DFT results

Calculations on mobile holes (h⁺) in Li$_{8}$SiO$_{6}$ (P6$_{3}$cm, No. 185) with HSE06 with spin–orbit coupling (remark: The holes are so heavy that they may hop rather than move in bands, which the calculation assumes) yield a Seebeck coefficient at 300 K (doping 1e+18 per cm³) of 784 μV/K, a Seebeck coefficient at 300 K (doping 1e+19 per cm³) of 586 μV/K, a Seebeck coefficient at 300 K (doping 1e+20 per cm³) of 388 μV/K and a Seebeck coefficient at 300 K (doping 1e+21 per cm³) of 198 μV/K.

With r2SCAN meta-GGA, we obtain for the sodium thallium indium oxide Na$_{4}$TlIn$_{3}$O$_{8}$ (R$\bar{3}$m, No. 166) (at 600 K) a lattice thermal conductivity within one 100 nm grain (a) of 2.9 W/(m K), a lattice thermal conductivity within one 100 nm grain (b) of 2.9 W/(m K) and a lattice thermal conductivity within one 100 nm grain (c) of 1.4 W/(m K).